Calculated properties

ZrHfN2 in P4/mmm by MS2 => unit cell volume 46.62 Å³, number of atoms in the cell 4
MgCdHgS3 in C222 by rMS-RPBEl => cell volume V 609.2 Å³, number of formula units Z 4, volume per atom 25.38 Å³
Sn2SSe in Pmn21 by rev-vdW-DF2 => unit-cell volume 209.1 Å³, number of formula units Z 2
In5Cl2Br3 in C2/m by BEEF-vdW => volume of the conventional unit cell (20 atoms) 759.6 Å³, volume per atom 37.98 Å³